DFT (LDA) run on Cu₇Rh (Fm-3m), +2% biaxial strain in the (001) plane, other dimensions held finished: computed energy gap = 0.0 eV
DFT-r2SCAN run on SrIrPtAl2 (P4/nmm) finished: σ_abs/V for a small spherical nanoparticle in water at λ = 400–700 nm = 21 μm²/μm³, σ_abs/V for a small spherical nanoparticle in water at λ = 700–1350 nm = 5.8 μm²/μm³